compound & space group & functional & total magnetic moment [μB per formula unit] \\
\hline
orthorhombic MnK2C2O6 & Fdd2 & PBE+U & 0.00 \\
IrCo$_{5}$ & P$\bar{6}$2m & HSE06 hybrid DFT & 10.61 \\
CaAl$_{2}$O$_{4}$ (monocalcium aluminate) & P2$_{1}$/m & PBE0 & 0.00 \\
sillenite-type Bi$_{12}$TiO$_{20}$ & - & r2SCAN meta-GGA & 0.00 \\